Computed values

Task: estimate the r2SCAN shifted to the HSE06 gap result for Cs<sub>2</sub>Mg<sub>2</sub>O<sub>12</sub>W<sub>3</sub> [P2<sub>1</sub>3].
Answer: threshold energy for direct absorption of 10 per micrometer 6.55 eV, α<sub>dir</sub>(589 nm) 0.00 per μm and η<sub>max</sub> of an ideal 0.5 μm thick solar cell (direct transitions only) 0.0 %

Task: estimate the r2SCAN shifted to the HSE06 gap result for O<sub>6</sub>TeThTl<sub>2</sub> [Fm-3m].
Answer: threshold energy for direct absorption of 10 per micrometer 4.83 eV, α<sub>dir</sub>(589 nm) 0.00 per μm and η<sub>max</sub> of an ideal 0.5 μm thick solar cell (direct transitions only) 1.7 %

Q: What does r2SCAN shifted to the HSE06 gap give for BaH<sub>6</sub>NaRh [F-43m]?
A: The threshold energy for direct absorption of 10 per micrometer is 4.86 eV, the α<sub>dir</sub>(589 nm) is 0.00 per μm and the η<sub>max</sub> of an ideal 0.5 μm thick solar cell (direct transitions only) is 0.0 %.

Task: estimate the r2SCAN shifted to the HSE06 gap result for Li2BaSrH6 [Fm-3m].
Answer: threshold energy for direct absorption of 10 per micrometer 4.53 eV, α<sub>dir</sub>(589 nm) 0.00 per μm and η<sub>max</sub> of an ideal 0.5 μm thick solar cell (direct transitions only) 0.4 %